vdW-DF-cx run on tetragonal BaPt2Ga2 (space group I4/mmm, tetragonal) finished: cell volume V = 211.9 Å³, number of formula units Z = 2
DFT (r2SCAN) run on Zr6TiV3Ag2 (space group I4mm) (remark: doubtful) finished: volume of the unit cell (Z = 2) = 476.1 Å³, volume per atom = 19.84 Å³
DFT (PBEsol) run on Ba2Au5Ga (space group I4mm) finished: unit-cell volume (16 atoms) = 416.1 Å³
MACE-MPA-0 (machine-learned potential) run on orthorhombic CaMgB8 (space group Pmn21, orthorhombic) finished: conventional cell volume = 187.2 Å³, number of atoms in the cell = 20
DFT (r2SCAN) run on Ta2Au (space group Fmmm) finished: cell volume (Z = 4) = 210.8 Å³
DFT (PBEsol) run on rhombohedral Al2PAs (space group R3m, rhombohedral) finished: unit cell volume (hexagonal axes) = 259.9 Å³, number of formula units Z = 3, volume per atom = 21.66 Å³
rev-vdW-DF2 run on Hf4S5SeTe2 (space group P3m1) finished: unit cell volume = 288.7 Å³, number of formula units Z = 1
optB88-vdW run on tetragonal In2Ga2AlAs5 (space group I-4m2, tetragonal) finished: unit cell volume = 526.5 Å³, number of formula units Z = 2